With r²SCAN, we obtain for La2C2Cl (C2/c) a shear modulus μ of 28.1 GPa, a Young's modulus of 72.3 GPa, a Poisson's ratio ν of 0.29, a ρ_calc of 5.31 g/cm3, a bulk modulus B of 56.4 GPa and an elastic anisotropy index Aᵁ of 1.1.
Calculations on CaScTiPt2 (I-4m2) with PET-OMAD-S (machine-learned potential) yield a second-order elastic constant C44 of 23.80 GPa, a Poisson's ratio (Voigt–Reuss–Hill average) of 0.384, a polycrystalline longitudinal elastic wave velocity v_l of 4.031 km/s, a v_t (polycrystal) of 1.752 km/s and a θ_D from the mean sound velocity of 214.5 K.
With HSE06 + SOC, we obtain for the Al0.8125Ga0.1875N/GaN interface (substrate: AlN(0001)) (remark: this method failed a lab check: barrier for holes) a VBM of the first layer relative to the second layer of -0.789 eV.
With PBEsol, we obtain for Ba2UMnO6 (Fm-3m) a maximum site-projected spin moment of 4.062 Bohr magnetons.